[r²SCAN] AuInSb [P4/nmm, No. 129]: cell volume V = 150.7 Å³, number of formula units Z = 2, volume per atom = 25.11 Å³
[r2SCAN+U] NaTl2CrF6 [Fm-3m, No. 225]: unit cell volume (40 atoms) = 596.4 Å³, volume per atom = 14.91 Å³